DFT results

| Crystal | Symmetry | Method | Electronic heat capacity coefficient γ_el (r2SCAN functional) [mJ/(mol K²)] |
|---|---|---|---|
| Sc6Se2S | #14 | r2SCAN with the coupling to phonons | 18.96 |